DFT results

InCl3 (space group C2/m, No. 12) by rev-vdW-DF2 => unit-cell volume 428.0 Å³, number of atoms in the cell 16
Ca2YSe3 (space group C2/m, No. 12) by PBEsol => unit-cell volume 290.1 Å³, number of formula units Z 2
In2Al6As7P (space group P3m1, No. 156) by r2SCAN50 => unit-cell volume 369.4 Å³, number of atoms in the cell 16, volume per atom 23.09 Å³
Ca2Co2Si2C (space group C2/m) by r2SCAN => unit-cell volume 218.5 Å³, number of atoms in the cell 14
HfGe2 (space group Cmcm) by r2SCAN+SOC => unit-cell volume (12 atoms) 213.3 Å³
Cu2NiS4 (space group Imma) by r2SCAN => unit-cell volume 447.2 Å³, number of formula units Z 4, volume per atom 15.97 Å³
RbF2 (space group I4/mmm, No. 139) by vdW-DF3-opt2 => unit-cell volume (Z = 2) 111.3 Å³
spinel Mg2GeO4 by PBEsol => unit-cell volume 563.7 Å³, number of formula units Z 8